Simulation summary

Within AM05, orthorhombic TaW2Ge (tantalum tungsten germanide) (#40) (remark: doubtful: it includes the strain energy of another functional's geometry) is found to have a heat of formation of -0.07 eV/atom.
P-type transport in monoclinic BaAsSe2 (#5) was studied in r2SCAN+SOC, where its S at carrier concentration 1e+18 cm⁻³ and T = 900 K equals 764 μV/K, its S at carrier concentration 1e+19 cm⁻³ and T = 900 K equals 570 μV/K, its S at carrier concentration 1e+20 cm⁻³ and T = 900 K equals 373 μV/K and its S at carrier concentration 1e+21 cm⁻³ and T = 900 K equals 179 μV/K.
Within hybrid DFT (HSE06), H in an interstitial position in monoclinic ZrO2 (remark: shallow levels aren't counted) is found to have an upper limit of the stable charge-state range of 1 e and a lowest stable q of -1 e.
Within DFT (r2SCAN), tetragonal Mg3Au2Zn intermetallic (#123) is found to have a cell volume per atom of 17.4 Å3/atom.
Within r2SCAN+D3(BJ), monoclinic B2S2O9 (#5) (+0.5% (001) biaxial strain) is found to have an orientationally averaged effective hole mass (harmonic average) of 2.537 m_0, an E_strained − E_unstrained of 0.123 meV/atom and a ⟨σ∥⟩ (tension positive) of 0.900 GPa.
orthorhombic YRh2In5 intermetallic (#71) was studied in DFT (r2SCAN), where its plasma energy ħω_p equals 4.24 eV, its root mean square (RMS) electron velocity on the Fermi surface equals 6.39 ×10⁵ m/s, its product of resistivity and mean free path equals 18.4 ×10⁻¹⁶ Ω m², its lowest plasma frequency ωp equals 3.78 eV, its maximum plasma energy ħω_p equals 4.84 eV and its ρλ product along the best axis equals 13.4 ×10⁻¹⁶ Ω m².
Within r2SCAN+rVV10, monoclinic RbNaLi6Si8O20 (#12) is found to have a cell volume per atom of 12.5 Å3/atom.
Within DFT (r2SCAN), tetragonal Nb2Ru5B2Sb (#127) is found to have a color coordinate L* of 79, a CIELAB a* (+ red, − green) of -1, a b* coordinate in CIELAB colour space of 0.00 and a CIE 1976 a,b chroma of 1.